Simulation summary

r2SCAN predicts that iridium diselenide (Pnma) has an E above hull of 0.0 meV per atom, a cohesive energy of 4.48 eV atom⁻¹, a density ρ of 9.78 g/cm^3 and a heat of formation with spin-orbit effects included of -0.410 eV atom⁻¹.
r2SCAN+rVV10 gives C4H6FN3Zn (I-42d) a bulk modulus divided by modulus of rigidity of 3.62, a longitudinal speed of sound of 5.08 km s⁻¹, a vt of 2.28 km s⁻¹, an average sound speed v_avg of 2.57 km s⁻¹, a T_Debye of 361 K and a minimum lattice contribution to the thermal conductivity of 1.2 W/m-K.
HSE06 predicts that BeGeAs2 (I-42d) has a calculated Eg^dir of 1.71 eV.
LDA gives a neutral Sr interstitial (Sr_i) in In12ScSr3 (P4/mmm) (32-atom supercell, elemental reference states) (remark: doubtful: it includes the strain energy of another functional's geometry) an energy of formation of -0.46 eV.
HSE06 predicts that CrBaAsO6 (P312) has an ion-clamped dielectric constant of 4.27, an index of refraction (n) of 2.07, a birefringence Δn of 0.332, a below-gap reflectance of 0.121 and an electronic polarisability of 15.2 Å³ per formula unit.
r2SCAN+rVV10 predicts that ordered Sr4As2.5P0.5 (I-4) has a Sr 4d contribution to N(EF) in states per eV per Sr atom of 0.31, an As 4s contribution to N(EF) in states per eV per As atom of 0.007, an As 4p contribution to N(EF) in states per eV per As atom of 1.65 and a P 3p contribution to N(EF) in states per eV per P atom of 1.25.
DD-RSH-CAM predicts that a vacant Sn site (Va_Sn) in Sn2PtRuTa2 (I-42d) has a double acceptor level (-1/-2) above Ev of 0.81 eV, a double acceptor level (-1/-2) below Ec of 0.46 eV, a triple acceptor level (-2/-3) above Ev of 1.09 eV, a triple acceptor level (-2/-3) below Ec of 0.17 eV, a transition level (-3/-4) above Ev of 1.22 eV and a transition level (-3/-4) below Ec of 0.04 eV.
r2SCAN+rVV10 predicts that rhombohedral BiAlO3(11-20) grown on cubic SrTiO3(110) has a shortest film–substrate distance of 1.85 Å.
r2SCAN gives ScMnFeC2 (I-4m2) a R(450 nm) of 48 %, a R(550 nm) of 50 %, a R(633 nm) of 51 % and a R(650 nm) of 52 %.
r2SCAN predicts that Ca2LaZn3 (Cmmm) has a wavelength of the reflectance dip of 600 nm and a reflectivity at the dip of 60 %.
HSE06 predicts that interstitial C in amorphous Zr2Al2O7 (mean over sites) (remark: this method failed its lab check; a learned potential made the glass; often metastable) has a transition level (+1/-1) above Ev of 3.52 eV and a transition level (+1/-1) below Ec of 1.76 eV.
r2SCAN gives Ga3RhRu2Pa3 (P-62m) an average Bader charge of Pa of 1.43 e, an average Bader charge of Ru of -1.35 e, an average Bader charge of Rh of -1.24 e and an average Bader charge of Ga of -0.12 e.
r2SCAN+rVV10 with HSE06 band edges predicts that a Se-on-Cd antisite (Se_Cd) in ordered Mg0.5Cd0.5Se (R3m) (at the allowed chemical potentials that minimize its formation energy) (remark: further charges may be stable) has an E_form at the VBM (q = +2) of 0.82 eV, an E_form at the VBM (q = +1) of 1.08 eV, an E_form at the VBM (q = 0) of 1.70 eV, an E_form at the VBM (q = -1) of 3.56 eV and an E_form at the VBM (q = -2) of 5.23 eV.
HSE06+SOC predicts that electrons in BiAgBaTe3 (P21/m) has a S (600 K, doping 1e+18 cm⁻³) of -428 uV/K, a S (600 K, doping 1e+19 cm⁻³) of -298 uV/K and a S (600 K, doping 1e+20 cm⁻³) of -112 uV/K.
strained cells' levels (r2SCAN, without spin-orbit coupling) predicts that Al2Zn3Te6 (C2) (temperature: 900, bands: hse06, carriers: electrons, doping: 19) has an electron DP constant of 3.1 eV.
HSE06 predicts that CsLiBeH4 (P21/m) has a calculated VBM–CBM gap of 5.24 eV.
r2SCAN gives NaYIrO4 (Amm2) a formation energy of -2.15 eV atom⁻¹.
r2SCAN+D3(BJ) predicts that C8H6S2 (P21/c) (applied [001]–[010] shear of +3.6%) has a calculated VBM–CBM gap of 2.64 eV.
r2SCAN predicts that Sr3Ag2 (P4/mbm) has a ρλ along the worst axis of 28.5 ×10⁻¹⁶ Ω m².
r2SCAN predicts that CaZn2As2 (P-3m1) (temperature: 300) has a c-axis lattice thermal conductivity at 300 K from the Boltzmann transport equation with r2SCAN of 3.33 W/m-K.
PBEsol gives Sc2TiAlO (P4/mmm) (remark: without LO-TO splitting) an ω_max(Γ) of 571 cm^-1.
HSE06 predicts that S on Al's site in BaAl4S7 (Pmn21) (site 4b at 0.25 0.18 0.42) (remark: further charges may be stable) has a transition level (-1/-3) above Ev of 2.47 eV and a transition level (-1/-3) below Ec of 1.68 eV.
r2SCAN+rVV10 gives a-HfO2-SiO2-La2O3 (28.6 mol% SiO2 and 9.9 mol% La2O3, balance HfO2) (remark: a learned potential made the glass) a high-frequency dielectric constant of 3.74 and an ε(0) of 16.0.
r2SCAN gives H in an interstitial position (H_i) in GaZn4Ir8Si3 (P4/mmm) an E_bind (single H interstitial) of -0.62 eV, a volume change on inserting one H atom of 6.2 Å3 and a change in total magnetic moment of the cell on adding one H atom of 0.00 μB.
r2SCAN predicts that GaCoFeMn (Pmmm) has a ħω_p (intraband, unscreened) of 4.13 eV, a minimum unscreened plasma energy over polarizations of 3.57 eV, a lowest plasmon energy of 17.66 eV, a localized surface plasmon resonance quality factor −ε1/ε2 at 633 nm of 0.13, a solar absorptance of an opaque sample of 40 % and a visible light transmittance of a 10 nm film of 23 %.
RPBE predicts that the (100) AlAg2Sr2 surface (Immm) has a ΔE_N (RPBE) of -0.24 eV.
r2SCAN gives KScC2O6 (R-3) an oxygen 2p occupation number per atom of 4.8 and a mean energy of the filled oxygen 2p states measured from the valence band edge of -3.02 eV.
PBEsol predicts that TiV2Co6Sn3 (Immm) has a lowest zone-centre optic mode frequency (negative when imaginary) of 83.07 cm^-1.
r2SCAN gives FeCo4Pt5 (Pmmm) an iron 3d occupation number per atom of 6.5, a centroid of the occupied Fe 3d PDOS (EF = 0) of -3.54 eV, a cobalt 3d occupation number per atom of 7.6, a centroid of the occupied Co 3d PDOS (EF = 0) of -2.72 eV, a platinum 5d occupation number per atom of 9.0 and a centroid of the occupied Pt 5d PDOS (EF = 0) of -3.81 eV.
AM05 predicts that NbNiPt (C2/c) has a calculated VBM–CBM gap of 0.00 eV.
PBEsol predicts that MoBiN3 (Cmcm) (-3% biaxial strain in (001), no Poisson relaxation) has a lowest zone-centre optic mode frequency (negative when imaginary) of 24.99 cm^-1.
r2SCAN predicts that the (20-21) Ni13Fe3 surface (P-6m2) has an E_surf of 2.43 J m-2.